Simulation summary

According to r²SCAN, NpLi₂N₂ (No. 164) has a ΔE to next VB (same spin) of 0.00 eV.

According to r²SCAN, BaLi₂SbP (No. 107) has a heat of formation of -0.94 eV/atom.

At the r²SCAN level, Sn₂Zn₂AsP₃ (No. 5) shows an electronic part of the relative permittivity (ε_el) of 11.2, an ε_ion of 2.25, a refractive index n of 3.34, an optical anisotropy Δn of 0.044, a below-gap reflectance of 0.291 and an α_el of 34.3 Å³ per formula unit.

According to r²SCAN, Cs₂PtC₄N₄Cl₂ (No. 15) has a zz component of the Cs electric-field-gradient tensor in its principal axis system of 5.13 ×10²¹ V/m², a η_Q(Cs) of 0.95, a magnitude of e²qQ/h at the Cs site of 0.426 MHz, a highest-frequency Cs NQR line of 0.082 MHz, a zz component of the Cl electric-field-gradient tensor in its principal axis system of 31.6 ×10²¹ V/m² and a η_Q(Cl) of 0.04.

At the r²SCAN with HSE06 band edges level, Ir₃Bi in contact with a-HfO₂ (remark: a learned potential made the glass; doubtful) shows a hole barrier height of 3.599 eV.

At the r²SCAN+rVV10 level, Bi₃Sr₄Ba₂O₂ (No. 139) shows a bulk modulus B_0 of 38 GPa.

According to N12, Hg2Ge2N3As (C2) has a volume of 16.3 Å³ per atom.

According to r²SCAN, double perovskite InBa₂SbO₆ has a volume of 14.2 Å³ per atom.